Simulation summary

Within HSE06 hybrid DFT, AlHI [P1̄, #2] is found to have a calculated E_g (direct) of 3.27 eV, a calculated fundamental gap including spin–orbit effects of 2.87 eV and a calculated SOC-corrected minimum direct gap of 3.23 eV.
Within r²SCAN+D3, KAsSe2 [Cc] is found to have a calculated E_g (direct) of 1.91 eV.
Zn₂LiRbO₃ [P4₂/mnm, #136] was studied in HSE06 hybrid DFT, where its calculated E_g (direct) equals 3.65 eV and its calculated fundamental gap including spin–orbit effects equals 3.65 eV.
Within HSE06 hybrid DFT, HgRb₂Cs₂Sb₂ [R3̄m, #166] is found to have a calculated E_g (direct) of 1.52 eV, a calculated fundamental gap including spin–orbit effects of 1.33 eV and a calculated SOC-corrected minimum direct gap of 1.33 eV.
Experiment gives Tl6SeI4 (P4/mnc) a band gap of 1.86 eV (tetragonal, direct). Within DD-RSH-CAM with spin-orbit coupling, Tl₆SeI₄ [P4/mnc, #128] (on the r2SCAN+rVV10 structure) is found to have a calculated E_g (direct) of 1.89 eV.
Within HSE06 hybrid DFT, Am₂CrO₄ [I4/mmm, #139] is found to have a calculated E_g (direct) of 0.72 eV.
Within HSE06 hybrid DFT, C₈H₇Co₂O₆P [Cc, #9] is found to have a calculated E_g (direct) of 3.90 eV.
As measured, ZnYCsSe3 (Cmcm) has a band gap of 2.29 eV (orthorhombic, single crystal, (001) face). Within HSE06 hybrid DFT, ZnYCsSe₃ [Cmcm, #63] (on the r2SCAN+rVV10 structure) is found to have a calculated E_g (direct) of 3.12 eV.